Formula & Space group & Method & Result \\
\hline
(10$\bar{1}$0)-oriented La$_{6}$ZnSi$_{2}$ surface & #189 & r²SCAN & γ$_{surf}$ 0.8 J m⁻² \\
CaO(100) with a ScSi(010) overlayer & - & r2SCAN+rVV10 & shortest distance across the interface 2.38 Å; interface dipole Δ 2.08 eV \\